CoPt8 [I4/mmm] / phonons alone in PBEsol, with the spins held in order, at 300 K / phonon-limited electron mean free path at 300 K: 8.9 nm / intrinsic (phonon-limited) resistivity ρ at 300 K: 9.91 micro-ohm cm